MnGe(BO3)2 [R-3]; r2SCAN+U; entropy of lattice vibrations at 50 K 4 J/(mol K); entropy of lattice vibrations at 100 K 23 J/(mol K); entropy of lattice vibrations at 200 K 77 J/(mol K); entropy of lattice vibrations at 298 K 129 J/(mol K); entropy of lattice vibrations at 600 K 257 J/(mol K); entropy of lattice vibrations at 1000 K 370 J/(mol K)
amorphous H30B29N21Si20 at 1.978 g/cm³; r2SCAN+rVV10 (remark: a learned potential made the glass); phonon entropy Sph (T = 300 K) 1.103 k_B per atom; ZPE 155 meV per atom